{"formula": "YZnAlSi2", "sg": "P3m1", "xc": "r2SCAN", "magnetic moment [μB per formula unit]": 0.00}
{"formula": "gamma-tellurium dioxide", "xc": "r2SCAN", "magnetic moment [μB per formula unit]": 0.00}
{"formula": "KTiOTe", "sg": "Pmm2", "xc": "PBE", "remark": "another spin order may be lower", "magnetic moment [μB per formula unit]": 1.08}
{"formula": "Ti3RuPd4", "sg": "P4/mmm, No. 123", "xc": "r2SCAN", "magnetic moment [μB per formula unit]": 0.00}
{"formula": "Na10Hg2O7", "sg": "C2, No. 5", "xc": "r2SCAN", "magnetic moment [μB per formula unit]": 0.00}
{"formula": "ScNiO3", "sg": "R3c, No. 161", "xc": "LDA", "remark": "another spin order may be lower", "magnetic moment [μB per formula unit]": 0.53}
{"formula": "ScZr2S4", "sg": "P2/m", "xc": "r2SCAN", "magnetic moment [μB per formula unit]": 0.00}
{"formula": "MnAu6Zn", "sg": "C2/m, No. 12", "xc": "MS1", "remark": "other calculations of this phase find no net moment", "magnetic moment [μB per formula unit]": 4.36}
{"formula": "MgPa2O6", "sg": "P-3m1, No. 164", "xc": "HSE06", "magnetic moment [μB per formula unit]": 0.00}
{"formula": "ZnSc2Se4", "sg": "Pnma", "xc": "r2SCAN", "magnetic moment [μB per formula unit]": 0.00}
{"formula": "VFe6Ge", "sg": "R-3m, No. 166", "xc": "r2SCAN", "magnetic moment [μB per formula unit]": 13.34}
{"formula": "GeSiH2", "sg": "P3m1, No. 156", "xc": "r2SCAN", "magnetic moment [μB per formula unit]": 0.00}
{"formula": "RbInSn2", "sg": "P212121", "xc": "r2SCAN", "magnetic moment [μB per formula unit]": 0.00}
{"formula": "pyrochlore Lu2Pt2O7", "xc": "HSE06", "magnetic moment [μB per formula unit]": 0.00}
{"formula": "FeCo2Pd", "sg": "P-6m2, No. 187", "xc": "LAK", "remark": "another spin order may be lower", "magnetic moment [μB per formula unit]": 6.82}
{"formula": "CoSc7I12", "sg": "R-3, No. 148", "xc": "r2SCAN", "magnetic moment [μB per formula unit]": 0.00}